First-principles data

Within GGA-PBEsol, YW2Si2C in P4/mmm, no. 123 is found to have a unit-cell volume of 92.10 Å³, a number of atoms in the cell of 6 and a volume per atom of 15.35 Å³. ordered Ta0.5Nb1.5IrAl3 in P3m1, no. 156 was studied in PET-OMat-S (machine-learned potential), where its volume of the conventional unit cell equals 188.4 Å³ and its number of atoms in the cell equals 12. B2 TiCo in Pm-3m, no. 221 was studied in GGA-PBEsol, where its volume of the conventional unit cell (2 atoms) equals 25.39 Å³ and its volume per atom equals 12.70 Å³. Within GGA-PBE, ordered HgS0.5Se0.25Te0.25 in P3m1, no. 156 is found to have a conventional cell volume of 242.7 Å³ and a number of atoms in the cell of 8. Within r²SCAN+rVV10, K2Ca2BiP in P4mm, no. 99 is found to have a conventional cell volume of 211.6 Å³ and a number of formula units Z of 1. CsBiF6 in Fm-3m was studied in r²SCAN, where its unit-cell volume (32 atoms) equals 992.3 Å³. Zn13Ga2O16 in R-3m, no. 166 was studied in r²SCAN, where its unit cell volume (hexagonal axes) equals 926.3 Å³, its number of atoms in the cell equals 93 and its volume per atom equals 9.960 Å³. Within r²SCAN+rVV10, (SF3)(BF4) (trifluorosulfonium tetrafluoroborate) in Pnma, no. 62 is found to have a cell volume V (Z = 4) of 442.1 Å³.